Computed values

DFT-r2SCAN run on U2PuN3 in Immm finished: 6d-projected local density of states at the Fermi level per eV per uranium atom = 0.18, 5f-projected local density of states at the Fermi level per eV per uranium atom = 1.03, 6d-projected local density of states at the Fermi level per eV per plutonium atom = 0.16, 5f-projected local density of states at the Fermi level per eV per plutonium atom = 1.07, 2p-projected local density of states at the Fermi level per eV per nitrogen atom = 0.024